First-principles data

crystal  symmetry  case  method  energy of the lowest bright exciton [eV]
CsRb3Pd2H8  P-4  -  HSE06+BSE  2.986
FeZnRbCsH$_{6}$  P3m1, #156  -  HSE06+BSE  3.127
BaNiO3  No. 186  -  HSE06+BSE  2.860
RhNa$_{2}$CsCl$_{6}$  R$\bar{3}$, #148  at a pressure of 6 GPa  HSE06+BSE  3.139